Simulation summary

Q: What does r²SCAN give for HfCu6Zn5 [Cmmm]?
A: The electrons per atom (filled shells, Hf 5d) is 3.8, the band centre from the Fermi level (filled shells, Hf 5d) is -2.78 eV, the electrons per atom (filled shells, Cu 3d) is 9.8, the band centre from the Fermi level (filled shells, Cu 3d) is -3.62 eV, the electrons per atom (filled shells, Zn 3d) is 10 and the band centre from the Fermi level (filled shells, Zn 3d) is -7.79 eV.

Q: What does r²SCAN give for EuTi(BO3)2 [R-3]?
A: The electrons per atom (filled shells, B 2p) is 1.0, the band centre from the valence band top (filled shells, B 2p) is -7.79 eV, the electrons per atom (filled shells, O 2p) is 4.9 and the band centre from the valence band top (filled shells, O 2p) is -6.07 eV.

Q: What does r²SCAN give for Ti2GeSi3 [C2221]?
A: The electrons per atom (filled shells, Si 3p) is 2.8 and the band centre from the Fermi level (filled shells, Si 3p) is -3.94 eV.

Q: What does r2SCAN+rVV10 give for C35H27N3O2 [C2]?
A: The electrons per atom (filled shells, N 2p) is 3.6 and the band centre from the valence band top (filled shells, N 2p) is -2.88 eV.

Q: What does r²SCAN give for MoCr4 [I4/m]?
A: The electrons per atom (filled shells, Mo 4d) is 5.3, the band centre from the Fermi level (filled shells, Mo 4d) is -2.86 eV, the electrons per atom (filled shells, Cr 3d) is 5.0 and the band centre from the Fermi level (filled shells, Cr 3d) is -2.47 eV.

Task: estimate the r2SCAN+rVV10 result for AgPSe3 [C2/m].
Answer: electrons per atom (filled shells, Ag 4d) 9.9, band centre from the valence band top (filled shells, Ag 4d) -3.36 eV, electrons per atom (filled shells, P 3p) 3.0, electrons per atom (filled shells, Se 4p) 4.4 and band centre from the valence band top (filled shells, Se 4p) -3.09 eV

Q: What does r²SCAN give for Zn4OS3 [P-43m]?
A: The electrons per atom (filled shells, Zn 3d) is 10, the band centre from the valence band top (filled shells, Zn 3d) is -6.03 eV, the electrons per atom (filled shells, O 2p) is 5.4, the band centre from the valence band top (filled shells, O 2p) is -3.55 eV, the electrons per atom (filled shells, S 3p) is 5.2 and the band centre from the valence band top (filled shells, S 3p) is -2.58 eV.

Q: What does r²SCAN give for Ba2ZnGa3 [Cm]?
A: The electrons per atom (filled shells, Ba 5p) is 5.9, the band centre from the Fermi level (filled shells, Ba 5p) is -13.67 eV, the electrons per atom (filled shells, Zn 3d) is 10, the band centre from the Fermi level (filled shells, Zn 3d) is -7.05 eV, the electrons per atom (filled shells, Ga 4s) is 1.4 and the band centre from the Fermi level (filled shells, Ga 4s) is -5.79 eV.

Task: estimate the r²SCAN result for La5Co2Au [I4/mcm].
Answer: electrons per atom (filled shells, La 5d) 2.3, band centre from the Fermi level (filled shells, La 5d) -1.56 eV, electrons per atom (filled shells, La 4f) 0.2, band centre from the Fermi level (filled shells, La 4f) -1.15 eV, electrons per atom (filled shells, Co 3d) 7.8 and band centre from the Fermi level (filled shells, Co 3d) -1.68 eV

Task: estimate the r2SCAN+rVV10 result for Pb2Ti3O8 [C2/m].
Answer: electrons per atom (filled shells, Pb 6s) 1.8, band centre from the valence band top (filled shells, Pb 6s) -5.76 eV, electrons per atom (filled shells, Pb 6p) 0.9, band centre from the valence band top (filled shells, Pb 6p) -3.86 eV, electrons per atom (filled shells, Ti 3d) 1.9 and band centre from the valence band top (filled shells, Ti 3d) -4.07 eV

Task: estimate the r2SCAN+U result for K3Ca2VF9 [P-3m1].
Answer: electrons per atom (filled shells, K 3p) 6.0, band centre from the valence band top (filled shells, K 3p) -15.23 eV, electrons per atom (filled shells, V 3d) 3.4, band centre from the valence band top (filled shells, V 3d) -0.82 eV, electrons per atom (filled shells, F 2p) 5.8 and band centre from the valence band top (filled shells, F 2p) -6.16 eV

Task: estimate the r2SCAN+rVV10 result for Tl2ThI4Cl2 [C2/m].
Answer: electrons per atom (filled shells, I 5p) 5.2, band centre from the valence band top (filled shells, I 5p) -1.07 eV, electrons per atom (filled shells, Cl 3p) 5.3 and band centre from the valence band top (filled shells, Cl 3p) -2.27 eV

Q: What does r²SCAN give for Ti2Zn2Al [Cmmm]?
A: The electrons per atom (filled shells, Ti 3d) is 3.1, the band centre from the Fermi level (filled shells, Ti 3d) is -1.50 eV, the electrons per atom (filled shells, Zn 3d) is 9.9, the band centre from the Fermi level (filled shells, Zn 3d) is -7.43 eV, the electrons per atom (filled shells, Al 3p) is 2.8 and the band centre from the Fermi level (filled shells, Al 3p) is -3.03 eV.

Task: estimate the r²SCAN result for Mn2CoSi [I4/mmm].
Answer: electrons per atom (filled shells, Mn 3d) 5.8, band centre from the Fermi level (filled shells, Mn 3d) -2.79 eV, electrons per atom (filled shells, Co 3d) 7.9, band centre from the Fermi level (filled shells, Co 3d) -2.73 eV, electrons per atom (filled shells, Si 3p) 3.2 and band centre from the Fermi level (filled shells, Si 3p) -4.85 eV

Q: What does r²SCAN give for Ba5SrAu5 [C2/m]?
A: The electrons per atom (filled shells, Ba 5p) is 6.0, the band centre from the Fermi level (filled shells, Ba 5p) is -14.40 eV, the electrons per atom (filled shells, Au 5d) is 9.9 and the band centre from the Fermi level (filled shells, Au 5d) is -4.78 eV.

Q: What does r²SCAN give for BaPt2In9 [P6/mmm]?
A: The electrons per atom (filled shells, Ba 5p) is 6.0, the band centre from the Fermi level (filled shells, Ba 5p) is -15.01 eV, the electrons per atom (filled shells, Pt 5d) is 9.0, the band centre from the Fermi level (filled shells, Pt 5d) is -4.19 eV, the electrons per atom (filled shells, In 5s) is 1.2 and the band centre from the Fermi level (filled shells, In 5s) is -5.71 eV.

Task: estimate the r²SCAN result for HoCuGe [P63/mmc].
Answer: electrons per atom (filled shells, Ge 4p) 3.4 and band centre from the Fermi level (filled shells, Ge 4p) -2.85 eV

Q: What does r2SCAN+rVV10 give for KNa2RhBr6 [R3]?
A: The electrons per atom (filled shells, K 3p) is 6.0, the band centre from the valence band top (filled shells, K 3p) is -12.51 eV, the electrons per atom (filled shells, Rh 4d) is 7.8, the band centre from the valence band top (filled shells, Rh 4d) is -1.81 eV, the electrons per atom (filled shells, Br 4p) is 5.5 and the band centre from the valence band top (filled shells, Br 4p) is -1.88 eV.

Q: What does r²SCAN give for MoMnGaC [P63mc]?
A: The electrons per atom (filled shells, Mo 4d) is 5.2, the band centre from the Fermi level (filled shells, Mo 4d) is -3.66 eV, the electrons per atom (filled shells, Mn 3d) is 5.6, the band centre from the Fermi level (filled shells, Mn 3d) is -3.05 eV, the electrons per atom (filled shells, Ga 4s) is 1.1 and the band centre from the Fermi level (filled shells, Ga 4s) is -7.02 eV.

Task: estimate the r²SCAN result for Ta2GaC [R3m].
Answer: electrons per atom (filled shells, C 2p) 3.2 and band centre from the Fermi level (filled shells, C 2p) -5.38 eV

Task: estimate the r²SCAN result for Nb2WSi6 [C222].
Answer: electrons per atom (filled shells, Nb 4d) 4.7, band centre from the Fermi level (filled shells, Nb 4d) -3.05 eV, electrons per atom (filled shells, W 5d) 5.3, band centre from the Fermi level (filled shells, W 5d) -3.26 eV, electrons per atom (filled shells, Si 3p) 2.7 and band centre from the Fermi level (filled shells, Si 3p) -4.64 eV

Q: What does r²SCAN give for SrInIrO6 [P-31c]?
A: The electrons per atom (filled shells, In 5s) is 0.5, the band centre from the Fermi level (filled shells, In 5s) is -4.86 eV, the electrons per atom (filled shells, In 5p) is 0.6, the band centre from the Fermi level (filled shells, In 5p) is -3.71 eV, the electrons per atom (filled shells, Ir 5d) is 5.8 and the band centre from the Fermi level (filled shells, Ir 5d) is -5.57 eV.

Q: What does r²SCAN give for Ni12ZnSn3 [P4/mmm]?
A: The electrons per atom (filled shells, Ni 3d) is 8.9, the band centre from the Fermi level (filled shells, Ni 3d) is -1.79 eV, the electrons per atom (filled shells, Zn 3d) is 10, the band centre from the Fermi level (filled shells, Zn 3d) is -7.18 eV, the electrons per atom (filled shells, Sn 5s) is 1.5 and the band centre from the Fermi level (filled shells, Sn 5s) is -8.53 eV.

Q: What does r²SCAN give for LuNi4Sn [F-43m]?
A: The electrons per atom (filled shells, Sn 5s) is 1.3, the band centre from the Fermi level (filled shells, Sn 5s) is -8.51 eV, the electrons per atom (filled shells, Sn 5p) is 2.9 and the band centre from the Fermi level (filled shells, Sn 5p) is -4.17 eV.